Calculated properties

formula & symmetry & theory & result \\
\hline
tetragonal VSiAs & P4/nmm, #129 & r2SCAN meta-GGA & volume of the conventional unit cell (Z = 2) 85.44 Å³ \\
rhombohedral MoSiC$_{2}$ & R3m, #160 & SevenNet-0 (machine-learned potential) & volume of the conventional unit cell (hexagonal axes) 554.2 Å³; number of formula units Z 12 \\
monoclinic NiCrF$_{5}$ & C2/c, #15 & r2SCAN meta-GGA & volume of the conventional unit cell (28 atoms) 339.8 Å³ \\
triclinic Pt$_{2}$I$_{3}$Br$_{2}$Cl & P1, #1 & PET-OMat-S+D3(BJ) (machine-learned potential) & volume of the conventional unit cell 472.5 Å³; number of formula units Z 2 \\
orthorhombic ScTaRu & Pmmm, #47 & PET-OMat-S (machine-learned potential) & volume of the conventional unit cell (12 atoms) 209.2 Å³; volume per atom 17.43 Å³ \\
tetragonal La$_{6}$InAgZn$_{4}$ & I4/mmm, #139 & r2SCAN+SOC & volume of the conventional unit cell (Z = 2) 658.8 Å³ \\
monoclinic CoPdNi$_{2}$Ge$_{4}$ & Pm, #6 & DFT (PBE) & volume of the conventional unit cell 115.4 Å³; number of formula units Z 1 \\
tetragonal Zr$_{2}$PtIn$_{2}$ & I4$_{1}$/amd, #141 & r2SCAN meta-GGA & volume of the conventional unit cell 444.4 Å³; number of atoms in the cell 20; volume per atom 22.22 Å³ \\
NbCuSiSb & P4/nmm & r2SCAN+rVV10 & volume of the conventional unit cell (8 atoms) 135.2 Å³ \\
tetragonal ordered In$_{0.5}$Al$_{0.5}$Se & P4/mmm, #123 & DFT-LDA & volume of the conventional unit cell 87.75 Å³; number of atoms in the cell 4; volume per atom 21.94 Å³ \\
tetragonal ordered Hg$_{0.5}$Cd$_{0.5}$Te & P-4m2, #115 & r2SCAN+rVV10 & volume of the conventional unit cell 138.6 Å³; number of atoms in the cell 4 \\
orthorhombic BeHg$_{3}$SeTe$_{3}$ & Amm2, #38 & HSE06 hybrid DFT & volume of the conventional unit cell (Z = 2) 483.4 Å³ \\
GeFe2O4 & I41/amd & PBE+U & volume of the conventional unit cell 310.5 Å³; number of atoms in the cell 28 \\
Cs3Cr2O8H & C2/c & r2SCAN meta-GGA & volume of the conventional unit cell (Z = 4) 1072 Å³; volume per atom 19.14 Å³ \\
monoclinic TlMg$_{3}$In$_{5}$Te$_{12}$ & C2, #5 & r2SCAN+rVV10 & volume of the conventional unit cell 1481 Å³; number of formula units Z 2; volume per atom 35.27 Å³ \\
YTlPbI6 & P312 & BLYP & volume of the conventional unit cell (9 atoms) 470.9 Å³; volume per atom 52.32 Å³ \\